1. PdIn2 (space group R-3m): PET-MAD-S 1.6 (machine-learned potential) unit-cell volume (hexagonal axes, Z = 3) 187.8 Å³
2. Mg3PdGa2Al3 (space group P-62m): SevenNet-0 (machine-learned potential) unit-cell volume (9 atoms) 166.1 Å³
3. MoIr2Al (space group P4/mmm): AM05 unit-cell volume (Z = 1) 55.57 Å³, volume per atom 13.89 Å³
4. SnHfSSe3 (space group Pm): BEEF-vdW unit-cell volume (Z = 1) 171.2 Å³
5. MgZn4O5 (space group Cmc2_1): r2SCAN unit-cell volume 472.4 Å³, number of atoms in the cell 40
6. MgNiO3 (space group C2/m): r²SCAN+U unit-cell volume 192.0 Å³, number of atoms in the cell 20
7. Nb2O5 (space group Pmmn): PBE unit-cell volume (Z = 2) 200.3 Å³, volume per atom 14.30 Å³
8. MgZnO2 (space group Cm): PET-OMat-S+D3(BJ) (machine-learned potential) unit-cell volume 192.2 Å³, number of formula units Z 4